Calculated properties

PBEsol predicts that tetragonal intermetallic Al$_{4}$CuIr in I422, no. 97 has a unit cell volume (Z = 2) of 180.3 Å³. r²SCAN gives orthorhombic Ag$_{2}$InSbSe$_{4}$ in Aem2, no. 39 a unit cell volume (32 atoms) of 911.4 Å³ and a volume per atom of 28.48 Å³. r²SCAN gives monoclinic Ag$_{2}$GaAlO$_{4}$ (silver gallium aluminum oxide) in P2$_{1}$/m, no. 11 a unit cell volume of 918.4 Å³ and a number of formula units Z of 10. N12 gives tetragonal intermetallic La$_{2}$Rh$_{4}$FeBi$_{3}$ in P-4m2, no. 115 (remark: not the ground state) a unit cell volume (Z = 1) of 214.9 Å³. r²SCAN gives tetragonal V$_{2}$Ru$_{5}$GaB$_{2}$ (vanadium ruthenium gallium boride) in P4/mbm, no. 127 a unit cell volume of 242.0 Å³ and a number of formula units Z of 2. PET-OMat-S (machine-learned potential) gives rhombohedral KHgBr$_{3}$ (potassium mercury bromide) in R-3c, no. 167 a unit cell volume (hexagonal axes, Z = 6) of 1023 Å³. r²SCAN predicts that triclinic HfIr$_{7}$N$_{16}$ (hafnium iridium nitride) in P1, no. 1 has a unit cell volume of 225.8 Å³ and a number of atoms in the cell of 24. r2SCAN+rVV10 predicts that hexagonal LaI (lanthanum iodide) in P-6m2, no. 187 has a unit cell volume of 67.22 Å³, a number of atoms in the cell of 2 and a volume per atom of 33.61 Å³. PBEsol gives trigonal Mg$_{2}$STe in P3m1, no. 156 a unit cell volume of 110.0 Å³ and a number of formula units Z of 1. MACE-MPA-0 (machine-learned potential) predicts that Heusler Co$_{2}$MnGa in Fm-3m, no. 225 has a unit cell volume of 189.4 Å³ and a number of formula units Z of 4. r²SCAN predicts that tetragonal Ba$_{2}$CdN$_{2}$ (barium cadmium nitride) in I4/mmm, no. 139 has a unit cell volume (Z = 2) of 241.1 Å³. r²SCAN predicts that orthorhombic intermetallic Nb$_{11}$V in Cmmm, no. 65 has a unit cell volume (24 atoms) of 423.7 Å³. r²SCAN predicts that trigonal silver fulminate (AgCNO) in R-3 has a unit cell volume (hexagonal axes) of 1192 Å³ and a number of formula units Z of 18. SCAN gives zinc-blende InP in F-43m a unit cell volume of 203.9 Å³, a number of atoms in the cell of 8 and a volume per atom of 25.49 Å³. r²SCAN gives hexagonal Tl$_{3}$AsO$_{4}$ in P6$_{3}$, no. 173 a unit cell volume of 344.3 Å³, a number of formula units Z of 2 and a volume per atom of 21.52 Å³. PET-OMat-S+D3(BJ) (machine-learned potential) gives tetragonal Y$_{3}$Sc$_{2}$In$_{2}$N$_{7}$ (yttrium scandium indium nitride) in I4/mmm, no. 139 a unit cell volume (28 atoms) of 367.0 Å³ and a volume per atom of 13.11 Å³.